DFT results

Calculations on AgTeO [P1, no. 1] ((001) biaxial strain, ε = -1%) with HSE06 hybrid DFT yield a calculated E_gap of 1.22 eV. With HSE06 hybrid DFT, we obtain for CsLi2AlAs2 [Ibam, no. 72] a calculated E_gap of 2.08 eV. Calculations on NaLaO2 [R-3m] with HSE06 hybrid DFT yield a calculated E_gap of 4.84 eV. Calculations on Rb3CeTh2Se6 [C2/m, no. 12] with HSE06 hybrid DFT yield a calculated E_gap of 0.00 eV. Calculations on Co2Ti3V(PO4)6 [P1, no. 1] with r²SCAN+U yield a calculated E_gap of 0.79 eV. With HSE06 hybrid DFT, we obtain for C4H6CdO6 [P-1, no. 2] a calculated E_gap of 4.31 eV. Calculations on Ti3VRu2 [P4/mmm, no. 123] with r2SCAN meta-GGA yield a calculated E_gap of 0.00 eV. With r²SCAN+U, we obtain for BaMn3(BO3)4 [R32, no. 155] a calculated E_gap of 0.00 eV.